Simulation summary

| formula | functional | net moment [μB per atom] |
|---|---|---|
| L10 AlMn | DFT-r2SCAN | 0.00 |